Simulation summary

| Formula | Space group | Functional | Average distance from I to its 3 nearest neighbors [angstrom] | Average distance from Cl to its 3 nearest neighbors [angstrom] |
|---|---|---|---|---|
| Ag4Ca4Te4ICl3 | #8 | r2SCAN+D3(BJ) | 3.148 | 2.809 |